We ran r2SCAN+rVV10 on C17H11Br2NO2 in P-1 and found that its E_f is -0.07 eV atom⁻¹.

We ran r²SCAN on spinel Ni3O4 and found that its E_f is -1.13 eV atom⁻¹.

When Y6C4Te in Cmcm, No. 63 is calculated with r²SCAN, the E_f is -0.63 eV atom⁻¹.

We ran r²SCAN on Y4SiSe3 in I4/mmm and found that its E_f is -1.83 eV atom⁻¹.

We ran r²SCAN on CeRh2As2 in P4/nmm, No. 129 and found that its E_f is -1.03 eV atom⁻¹.

We ran r2SCAN+rVV10 on C5H4Br2CuN in P21/c and found that its E_f is -0.04 eV atom⁻¹.

When Li2Au4AlSn in R-3m, No. 166 is calculated with r²SCAN, the E_f is -0.46 eV atom⁻¹.

When Cr3Ru in Cmcm, No. 63 is calculated with r²SCAN (remark: doubtful: it includes the strain energy of another functional's geometry), the E_f is 0.18 eV atom⁻¹.

When Pt3Te8 in R-3, No. 148 is calculated with rVV10 (remark: doubtful: it includes the strain energy of another functional's geometry), the E_f is -0.19 eV atom⁻¹.

We ran LAK on WVSiGe3 in Cm, No. 8 (remark: doubtful: it includes the strain energy of another functional's geometry) and found that its E_f is 0.03 eV atom⁻¹.

We ran r2SCAN+U on SrCrF5 in C2/c, No. 15 and found that its E_f is -3.55 eV atom⁻¹.

We ran r²SCAN on Ba3AuGa in C2/m and found that its E_f is -0.47 eV atom⁻¹.

We ran HSE06 on FeNi4Ge3 in P4/mmm, No. 123 (remark: doubtful) and found that its E_f is -0.12 eV atom⁻¹.

When CsIn2Sn2Cl7 in Imm2, No. 44 is calculated with r2SCAN+rVV10, the E_f is -1.30 eV atom⁻¹.

We ran r2SCAN+rVV10 on Cs2RbBi in P6_3/mmc, No. 194 and found that its E_f is -0.52 eV atom⁻¹.

When Na4Y3NpS8 in R-3m, No. 166 is calculated with r²SCAN, the E_f is -2.09 eV atom⁻¹.